monoclinic Tl2Te2Se3 (space group C2/m, no. 12) by r2SCAN+rVV10 => mean imaginary part of the interband dielectric function from 800 to 2500 nm 4.1
rhombohedral Y8PTe4Se3 (space group R-3m, no. 166) by r2SCAN+rVV10 => bulk modulus K 75 GPa
Ba3YInS6 (space group R-3c), electrons by HSE06+SOC => thermopower S with 1e+18 carriers/cm³ at 600 K -595 μV K⁻¹, thermopower S with 1e+19 carriers/cm³ at 600 K -400 μV K⁻¹, thermopower S with 1e+20 carriers/cm³ at 600 K -229 μV K⁻¹, thermopower S with 1e+21 carriers/cm³ at 600 K -108 μV K⁻¹
hexagonal TiBeSi (space group P6_3/mmc, no. 194), (20-23) surface plane by DFT (r2SCAN) => surface energy γ 2.1 J m⁻²